formula, symmetry, case, theory, remark, surface energy [J/m2]
half-Heusler TaIrSn (3 3 1), -, -, r2SCAN+rVV10, may be polar, 2.64
Ti6Be2BC6, R-3m, (0001) surface, PBEsol, -, 1.99
Mn2TiO6, P42/mnm, (211) surface, r2SCAN, -, 1.32
B2 Fe1 Ir5 Y2 (2 1 1), P4/mbm, -, r2SCAN, -, 1.97